r²SCAN predicts that BaZnSn in P-6m2 has a resistivity times mean free path along worst axis of 151 ×10⁻¹⁶ Ω m².
r²SCAN gives Mg5In4 in I4/mmm a resistivity times mean free path along worst axis of 10.6 ×10⁻¹⁶ Ω m².
r²SCAN gives Np2Mo3Si4 in P2_1/c, no. 14 a resistivity times mean free path along worst axis of 35.2 ×10⁻¹⁶ Ω m² and a spin polarisation of current of 3 %.
r²SCAN predicts that KEu4F10 in I4/m has a resistivity times mean free path along worst axis of 165 ×10⁻¹⁶ Ω m² and a spin polarisation of current of 100 %.
r2SCAN+rVV10 predicts that Ca2NiGa in R3m has a resistivity times mean free path along worst axis of 15.4 ×10⁻¹⁶ Ω m².
r²SCAN gives Y3Pt4In7 in C2/m, no. 12 a resistivity times mean free path along worst axis of 44.9 ×10⁻¹⁶ Ω m².
r²SCAN predicts that Sc5RuIr4 in P4/mmm, no. 123 has a resistivity times mean free path along worst axis of 25.9 ×10⁻¹⁶ Ω m².
r²SCAN gives Li3CrV2Se6 in C2/m a resistivity times mean free path along worst axis of 279 ×10⁻¹⁶ Ω m² and a spin polarisation of current of 100 %.
r²SCAN gives Zr2VSi2 in P4/mbm, no. 127 a resistivity times mean free path along worst axis of 34.2 ×10⁻¹⁶ Ω m².
r²SCAN predicts that Cu2Ga in Pnma has a resistivity times mean free path along worst axis of 9.02 ×10⁻¹⁶ Ω m².
r²SCAN gives Zr2Ti3Sn4 in P21/c a resistivity times mean free path along worst axis of 37.1 ×10⁻¹⁶ Ω m².
r²SCAN predicts that Fe6RhIr3 in P21/m has a resistivity times mean free path along worst axis of 17.6 ×10⁻¹⁶ Ω m² and a spin polarisation of current of 61 %.